compound, symmetry, method, remark, result
Heusler MnRu2Si, -, MACE-MPA-0 (machine-learned potential), not the ground state, cell volume V 208.3 Å³; number of formula units Z 4
LiBaSb, Pnma, r²SCAN, -, unit cell volume (Z = 4) 372.5 Å³; volume per atom 31.04 Å³
monoclinic Cu2 N1 Sr6, "P21/c, no. 14", r²SCAN, -, volume of the conventional unit cell 607.0 Å³; number of formula units Z 2
CaBeF4, I41/amd, r²SCAN, -, cell volume V 287.5 Å³; number of atoms in the cell 24
Na2CaHfTe4, P2/m, PET-MAD-S 1.6+D3(BJ) (machine-learned potential), -, unit-cell volume (8 atoms) 236.1 Å³
scheelite-type BaWO4, I41/a, BLYP, -, unit-cell volume (24 atoms) 433.2 Å³; volume per atom 18.05 Å³
tetragonal Ba1 Ge2 Pt1 Zn1, "I-4m2, no. 119", GGA-PBEsol, -, unit cell volume 207.4 Å³; number of formula units Z 2
PbBiS2Br, P21/m, r2SCAN+rVV10, -, unit cell volume 300.7 Å³; number of formula units Z 2
orthorhombic Hf1 Mn1 S5 Sr2, "Cmc21, no. 36", r²SCAN, -, unit cell volume (Z = 4) 837.0 Å³; volume per atom 23.25 Å³
tetragonal Al1 La2 Pd3 Sn4, "P-4m2, no. 115", r²SCAN, -, unit cell volume 228.8 Å³; number of atoms in the cell 10
RbCuHgF6, Cccm, r²SCAN, -, unit-cell volume (36 atoms) 579.6 Å³; volume per atom 16.10 Å³
ε-gallium telluride, -, PBE+D3(BJ), -, volume of the unit cell 238.4 Å³; number of atoms in the cell 8
MgPt2Sn, I4/mmm, optB88-vdW, -, unit cell volume (Z = 2) 138.3 Å³; volume per atom 17.29 Å³
orthorhombic aluminum monosulfide (AlS), "Pnma, no. 62", r²SCAN, -, unit cell volume (16 atoms) 360.3 Å³
orthorhombic B3 Ga1 P2 Sb2, "Cmm2, no. 35", MACE-MPA-0 (machine-learned potential), doubtful: it relaxed to a cell whose proportions differ from the given one's by over 8%, unit cell volume 268.5 Å³; number of formula units Z 2
Cs4KHg3F12, Im-3m, r²SCAN, -, unit cell volume 796.4 Å³; number of atoms in the cell 40